DFT results

When the (101) surface of CaFeO2 (P-421m) (ending in O over Fe) is calculated with r2SCAN+U, the surface energy is 1.0 J/m².

We ran r2SCAN+rVV10 on francium copper chromium telluride (FrCuCrTe3) (P2_1/m, #11) and found that its states at the Fermi level is 0.26 per eV per atom.

We ran r2SCAN+rVV10 with HSE06 band edges on sulfur on the iodine site in Ac3Si2S8I (C2/c, #15) (at the chemical potential limit most favorable to the defect) and found that its formation energy with Fermi level at valence band top (charge +3) is -0.43 eV, its formation energy with Fermi level at valence band top (charge +2) is -0.40 eV, its formation energy with Fermi level at valence band top (charge +1) is -0.70 eV, its formation energy with Fermi level at valence band top (charge 0) is 1.07 eV and its formation energy with Fermi level at valence band top (charge -1) is 2.17 eV.

We ran r²SCAN on ekanite (Ca2ThSi8O20) and found that its vibrational free energy (50 K) is 93 meV/atom, its vibrational free energy (100 K) is 91 meV/atom, its vibrational free energy (200 K) is 84 meV/atom, its vibrational free energy (298 K) is 70 meV/atom, its vibrational free energy (600 K) is -3 meV/atom and its vibrational free energy (1000 K) is -151 meV/atom.

We ran r²SCAN on LaCu3Zn2 intermetallic (P6/mmm, #191) and found that its nearest neighbours (Cu–Zn) is 2.53 Å and its nearest neighbours (La–Zn) is 3.08 Å.

We ran r2SCAN+rVV10 and r2SCAN on indium bromide (InBr3) (C2/m, #12) and found that its mean longitudinal polar phonon is 21 meV.

When Sr2ZnAsP (Cmc2_1, #36) is calculated with r2SCAN+rVV10, the formation energy is -1.1 eV per atom.

When CaZnSnF6 (P312) is calculated with r²SCAN, the field gradient Vzz (Ca) is 2.58 ×10²¹ V/m², the field gradient's asymmetry (Ca) is 0.00, the quadrupole coupling size (Ca) is 2.55 MHz, the highest NQR line (Ca) is 0.546 MHz, the field gradient Vzz (Zn) is 0.72 ×10²¹ V/m² and the field gradient's asymmetry (Zn) is 0.00.

We ran r2SCAN+rVV10 on rubidium thallium magnesium iodide (RbTlMgI4) (P2_1/m, #11) and found that its mean Bader basin volume (Rb) is 30.6 Å³, its mean Bader basin volume (Tl) is 33.8 Å³, its mean Bader basin volume (Mg) is 6.9 Å³ and its mean Bader basin volume (I) is 56.1 Å³.

When hafnium gold carbide (Hf7AuC5) (Cmcm, #63) is calculated with r²SCAN, the mean Bader charge (Hf) is 1.85 e, the mean Bader charge (Au) is -2.15 e and the mean Bader charge (C) is -2.16 e.

We ran r2SCAN+U on CaFeSb4O12 (P-1, #2) and found that its bulk modulus is 121 GPa.

We ran GGA-PBEsol on Co4CuAl3 intermetallic (Pmmm, #47) (under an applied pressure of 1.5 GPa) and found that its lattice constant a is 2.819 Å, its lattice constant b is 3.951 Å, its lattice constant c is 7.925 Å, its density is 7.154 g/cm³, its mean distance to the nearest neighbour is 2.417 Å and its mean distance from the Co site to its first shell of neighbours is 2.488 Å.

When yttrium aluminum telluride (Y5AlTe4) (I4/m, #87) is calculated with r2SCAN+rVV10, the formation energy is -1.4 eV per atom.

We ran r²SCAN on NbAlW10 intermetallic (P-1, #2) (remark: without LO-TO splitting) and found that its highest zone-center phonon frequency is 320 cm⁻¹.

When Cu vacancy in CuInW2O8 (C2/c) (in the growth that favours it most) is calculated with r2SCAN with HSE06 band edges, the formation energy with Fermi level in mid gap is -0.29 eV.

When AmOCl (P4/nmm, #129) is calculated with r²SCAN, the formation energy is -3.0 eV per atom. Measurements on it find a formation enthalpy of -949.8 kJ/mol (298.15 K, critically assessed value from equilibrium constants, gas-solid equilibrium).